At the revTPSS level, Zr2GeSiO8 in Imm2 shows a cell volume (24 atoms) of 261.5 Å³.
According to r²SCAN+D3(BJ)-ATM, ZrTaRu2 in P4/mmm, No. 123 has a cell volume of 65.59 Å³ and a number of formula units Z of 1.
According to HSE06, InAlN2 in Pna21 has a cell volume of 202.2 Å³ and a number of atoms in the cell of 16.
According to r2SCAN, Sc4ZrTi6Mn5P8 in Cmm2 (remark: doubtful) has a cell volume of 735.2 Å³ and a number of atoms in the cell of 48.
At the r2SCAN level, Sc5HfAg4 in P4/mmm, No. 123 shows a cell volume of 205.7 Å³ and a number of atoms in the cell of 10.
At the r2SCAN level, Pt2TiGe in Pmmn shows a cell volume (48 atoms) of 810.2 Å³.
According to r2SCAN, LiLu2Pt3 in P6_3/mmc, No. 194 has a cell volume (Z = 2) of 207.2 Å³.
At the r2SCAN level, CuSi in Cmcm shows a cell volume (8 atoms) of 110.2 Å³ and a volume per atom of 13.77 Å³.
According to SevenNet-l3i5 (machine-learned potential), B2AsP in R3m, No. 160 has a cell volume (hexagonal axes, Z = 6) of 308.6 Å³.
At the SevenNet-l3i5 (machine-learned potential) level, WRu3 in P6_3/mmc, No. 194 shows a cell volume of 115.6 Å³, a number of atoms in the cell of 8 and a volume per atom of 14.45 Å³.
According to PBE, NiAg3 in Pm-3m, No. 221 has a cell volume (4 atoms) of 64.10 Å³.
According to PET-OMAD-S+D3(BJ) (machine-learned potential), HfPtS2Se2 in Pm, No. 6 has a cell volume (6 atoms) of 117.7 Å³ and a volume per atom of 19.62 Å³.
According to PBEsol, FeCo6Ge in P-6m2 has a cell volume (8 atoms) of 85.60 Å³.
At the r²SCAN+D3(BJ) level, ordered Zr0.25Ti0.75Se2 in R-3m, No. 166 shows a cell volume (hexagonal axes) of 843.1 Å³ and a number of atoms in the cell of 36.
According to PET-OMAD-S (machine-learned potential), MgGa2GeN4 in I-4, No. 82 has a cell volume (Z = 2) of 184.8 Å³ and a volume per atom of 11.55 Å³.
At the r2SCAN level, Li4Mg2ON2 in P-3m1, No. 164 shows a cell volume (Z = 1) of 87.93 Å³ and a volume per atom of 9.770 Å³.